Calculated properties

| crystal | space group | functional | cell volume [Å³] | number of formula units Z |
|---|---|---|---|---|
| IrCuAl4 | I422 | PBE | 184.8 | 2 |